Calculated properties

anisotropic Eliashberg theory in r²SCAN run on Mo2Tc [P42/mmc, No. 131] finished: superconducting temperature by anisotropic Eliashberg theory in r2SCAN = 16.2 K